DFT results

LuZn₃GaO₆ [R3m, rhombohedral] | r2SCAN | mean electron effective mass 0.31 m_e